First-principles data

crystal  space group  theory  unit cell volume (Z = 1) [Å³]
tetragonal CrMoC$_2$  P4/mmm  revPBE  39.38